Crystal  Symmetry  Method  Remark  Result
Cs2CaCdCl6  Fm-3m  r²SCAN+rVV10  -  distance to the convex hull 0.0 meV per atom; cohesive energy per atom 3.57 eV per atom; theoretical density 3.54 g cm⁻³
cubic K3SbTe4  I-43m  r²SCAN+rVV10  -  distance to the convex hull 20 meV per atom; cohesive energy per atom 2.76 eV per atom; theoretical density 4.14 g cm⁻³; DFT+SOC formation energy -0.809 eV per atom
Fr2Pd3US6  Fmmm  r²SCAN+rVV10  One compound that might be among its lowest competing phases, Fr2Pd4U6S17 (structure by analogy, space group P4/mnc, with 58 atoms in its primitive cell), went uncalculated, so the energy above the hull may be too low  distance to the convex hull 0.0 meV per atom
triclinic Fe3Cr2Sb(PO4)6  P1  r²SCAN+U  -  distance to the convex hull 91 meV per atom; theoretical density 3.59 g cm⁻³; DFT+SOC formation energy -2.185 eV per atom
triclinic C14H13IN2O3  P-1  r²SCAN+rVV10  -  distance to the convex hull 361 meV per atom; cohesive energy per atom 4.85 eV per atom; theoretical density 1.91 g cm⁻³; DFT+SOC formation energy -0.067 eV per atom
rhombohedral NaTl3VCl6  R-3m  r²SCAN+U+rVV10  -  distance to the convex hull 68 meV per atom; theoretical density 4.69 g cm⁻³; DFT+SOC formation energy -1.347 eV per atom
trigonal Cs3Hg2NiF9  P-3m1  r²SCAN+U  -  distance to the convex hull 5 meV per atom; theoretical density 6.53 g cm⁻³; DFT+SOC formation energy -2.343 eV per atom
monoclinic Zn2SnCl6  C2/c  r²SCAN+rVV10  -  distance to the convex hull 38 meV per atom; cohesive energy per atom 2.95 eV per atom; theoretical density 3.23 g cm⁻³; DFT+SOC formation energy -1.313 eV per atom
monoclinic HgGa2Cl8  C2/m  r²SCAN+rVV10  -  distance to the convex hull 9 meV per atom; cohesive energy per atom 2.80 eV per atom; theoretical density 3.50 g cm⁻³; DFT+SOC formation energy -1.224 eV per atom
monoclinic C8H10O8  P2_1/c  r²SCAN+rVV10  -  distance to the convex hull 106 meV per atom; cohesive energy per atom 4.90 eV per atom; theoretical density 1.75 g cm⁻³
monoclinic RbVO2(SO4)·3H2O  P2_1  r²SCAN  -  distance to the convex hull 4 meV per atom; cohesive energy per atom 4.23 eV per atom; theoretical density 2.71 g cm⁻³
monoclinic Li4VI6F  Cm  r²SCAN+U+rVV10  -  distance to the convex hull 69 meV per atom; theoretical density 4.08 g cm⁻³; DFT+SOC formation energy -1.327 eV per atom